First-principles data

## Si-B-O-N glass (cation ratio Si:B = 95:5, N/(N+O) = 0.95)
r2SCAN+rVV10 results
remark: a learned potential made the glass
mean Born charge (B): 2.14 e
mean Born charge (N): -2.44 e
mean Born charge (O): -2.03 e
mean Born charge (Si): 3.30 e

## Ca<sub>2</sub>AgBiS<sub>4</sub> (Fmm2, #42), antisite bismuth on the calcium sublattice (Bi<sub>Ca</sub>), in the growth environment that most promotes this defect
r2SCAN with HSE06 band edges results
formation energy with Fermi level in mid gap: 0.05 eV

## FrK<sub>4</sub>Cl<sub>5</sub> (Immm, #71)
r2SCAN+rVV10 results
energy above hull: 37 meV/atom
density: 2.77 g/cm³
formation energy with spin-orbit coupling: -2.247 eV/atom

## Ca<sub>2</sub>ZnPtO<sub>6</sub> (P2<sub>1</sub>/c, #14)
HSE06 results
calculated least direct gap: 0.50 eV

## Li<sub>2</sub>Mg<sub>2</sub>MnFe(PO<sub>4</sub>)<sub>4</sub> (P1, #1)
HSE06 results
calculated band gap: 3.4 eV

## sulvanite copper niobium sulfide (P-43m, #215)
SCAN results
formation energy: -0.7 eV per atom

## TaNb<sub>2</sub>Co<sub>9</sub> (R-3m, #166)
r2SCAN results
site moments (Ta): -0.28 μB
site moments (Nb): -0.34 μB

## Fe<sub>3</sub>Ni<sub>4</sub>Ga (I4/mmm, #139)
r2SCAN, from the Fermi surface results
mean plasma frequency: 4.78 eV

## AcMoO<sub>4</sub> (I4<sub>1</sub>/a, #88)
HSE06 results
calculated least direct gap: 1.99 eV

## YFe<sub>3</sub>Si<sub>2</sub>(11-22) slab (P6/mmm, #191)
r2SCAN results
work function: 3.9 eV

## LaScPt<sub>2</sub>Ga (I-4m2, #119)
r2SCAN results
reflectance (450 nm): 34 %
reflectance (550 nm): 48 %
reflectance (633 nm): 50 %
reflectance (650 nm): 51 %

## Fe<sub>3</sub>Al<sub>4</sub> (I4/mmm, #139)
r2SCAN results
formation energy: -0.2 eV per atom

## Ba<sub>3</sub>NF<sub>3</sub> (P2<sub>1</sub>/m, #11)
r2SCAN results
electron Frohlich coupling: 4.48
electron polaron binding: 189 meV
hole Frohlich coupling: 10.3
mean longitudinal polar phonon: 40 meV

## LaNiAs<sub>2</sub> (P4/nmm, #129), biaxial ε<sub>∥</sub> = +2%, (001) plane
HISS+SOC results
density of states within about 0.2 eV of the Fermi level: 0.355 states/eV per atom
energy relative to the unstrained cell: 8.362 meV/atom
mean in-plane stress, positive in tension: 3.092 GPa

## CaLaBi (I4/mmm, #139)
r2SCAN+rVV10 results
mean interband ε2 from 800 to 2500 nm: 12

## HgBiAsSe (R3m)
HSE06 results
calculated smallest direct gap: 0.884 eV